Computed values

HSE12s predicts that a neutral C interstitial in Au7AgGa2Sb2 (space group I4/mmm) (24-atom cell) has a density of states within about 0.4 eV of the Fermi level of 0.315 states/eV per atom.
DFT (PBEsol) predicts that La5LuAs6 (space group C2/m) has a density of states within about 0.4 eV of the Fermi level of 0.172 states/eV per atom.
HSE06 hybrid DFT gives CrPt2Al4 (space group C2/m) a density of states within about 0.4 eV of the Fermi level of 0.153 states/eV per atom and a largest spin moment on one atom of 3.546 μB.
HISS gives Re substituting for Pd in Pd (space group Fm-3m) (3.7% Re) a density of states within about 0.4 eV of the Fermi level of 0.953 states/eV per atom.